Simulation summary

Ta6CrPt (I4/mmm); DFT (r2SCAN); energy above the convex hull 113 meV per atom; atomisation energy per atom 7.26 eV atom⁻¹; N(EF) 0.58 per eV per atom; Sommerfeld parameter γ from the bare DOS at EF 10.88 mJ/(mol K²); density 16.42 g/cm³; formation energy with SOC -0.154 eV atom⁻¹
amorphous Ge–Nb–Ta–Hf–O (9.2 at.% Ge, 8 at.% Nb, 7.4 at.% Ta, 6.2 at.% Hf and 69.2 at.% O); r2SCAN+rVV10 (remark: a learned potential made the glass); lattice vibrational entropy at 300 K 2.37 k_B per atom; zero-point energy per atom 73.3 meV per atom
CaFe2O4 (Cmcm); r2SCAN+U; 50 K vibrational entropy 4.2 J/(mol K); 100 K vibrational entropy 23.8 J/(mol K); 200 K vibrational entropy 79.1 J/(mol K); 298 K vibrational entropy 128.8 J/(mol K); 600 K vibrational entropy 235.9 J/(mol K); 1000 K vibrational entropy 322.0 J/(mol K); vs experiment: CaFe2O4 (Pnma): standard entropy 145.18 J/(mol K) (298 K)
PrNiON (Pmmm); PBEsol+DMFT; Sommerfeld parameter γ 5.748 mJ/(mol K²)
LaGa2Si2 (P-3m1); DFT (r2SCAN); energy above the convex hull 111 meV per atom; atomisation energy per atom 4.19 eV atom⁻¹; N(EF) 0.37 per eV per atom; Sommerfeld parameter γ from the bare DOS at EF 4.35 mJ/(mol K²); density 5.09 g/cm³
CuAl2-type Fe2B, double counting: fixed, bands: pbesol, kelvin: 600; PBEsol+DMFT at 600 K with a fixed double counting, paramagnetic; DMFT gap in the paramagnetic phase 0.0 eV; DMFT mass enhancement 1/Z 2.52; linear specific-heat coefficient γ (DMFT, per f.u.) 45.8 mJ/(mol K²); largest screened local moment along one axis from paramagnetic DMFT 1.09 μB; largest DMFT instantaneous on-site magnetic moment (z component) 2.03 μB; vs experiment: Fe2B (I4/mcm): band gap 0 eV (a metal, no gap), Sommerfeld coefficient 10.641 mJ/(mol K²)
CdGaAsO (P-3); PET-MAD, harmonic, on a structure that the potential relaxed and DFT didn't; upper-to-lower edge frequency ratio of the lowest phonon band gap (machine-learning potential, 1 if no gap) 1.03; zero-point energy from a machine-learned potential 42.7 meV per atom; harmonic lattice entropy at 298 K from ML force field phonons 127.6 J/(mol K)
Sr2Rh12P7 (P-3); DFT (r2SCAN); energy above the convex hull 32 meV per atom; atomisation energy per atom 5.31 eV atom⁻¹; N(EF) 0.62 per eV per atom; Sommerfeld parameter γ from the bare DOS at EF 30.7 mJ/(mol K²); density 8.73 g/cm³
rock-salt TiC (Fm-3m); PBEsol+DMFT at 600 K with a fixed double counting, paramagnetic; DMFT gap in the paramagnetic phase 0.0 eV; DMFT mass enhancement 1/Z 1.00; linear specific-heat coefficient γ (DMFT, per f.u.) 0.7 mJ/(mol K²); largest DMFT instantaneous on-site magnetic moment (z component) 1.49 μB; largest screened local moment along one axis from paramagnetic DMFT 0.00 μB; vs experiment: Sommerfeld coefficient 0.51 mJ/(mol K²) (B1 (NaCl type))
SrCo4O8 (C2/m); r2SCAN+U; 50 K vibrational entropy 12 J/(mol K); 100 K vibrational entropy 40 J/(mol K); 200 K vibrational entropy 114 J/(mol K); 298 K vibrational entropy 191 J/(mol K); 600 K vibrational entropy 376 J/(mol K); 1000 K vibrational entropy 532 J/(mol K)
amorphous Sn–Al–Ga–O (21.1 at.% Sn, 8.9 at.% Al, 5.7 at.% Ga and 64.2 at.% O); r2SCAN+rVV10 (remark: a learned potential made the glass); lattice vibrational entropy at 300 K 2.15 k_B per atom; zero-point energy per atom 74.3 meV per atom
rock-salt BaTe; DFT (LDA); linear CTE α_avg (300 K) 13.51 ×10⁻⁶ K⁻¹; mode-averaged Grüneisen parameter at T = 300 K 1.421; Cp at 300 K 50.02 J/(mol K); S_298.15 98.30 J/(mol K); vs experiment: standard entropy 99.6 J/(mol K) (298 K)